DFT results

[GGA-PBEsol] orthorhombic Sc2InN3 (Immm): unit cell volume = 140.0 Å³, number of formula units Z = 2
[rVV10] trigonal GeBiSb3Se7 (P3m1): unit cell volume = 333.6 Å³, number of atoms in the cell = 12, volume per atom = 27.80 Å³
[r2SCAN+rVV10] PbSnO4 (P21212): volume of the conventional unit cell = 152.2 Å³, number of formula units Z = 2, volume per atom = 12.68 Å³
[r2SCAN+rVV10] orthorhombic Cr2InAs3 (Immm): cell volume = 227.3 Å³, number of formula units Z = 2, volume per atom = 18.94 Å³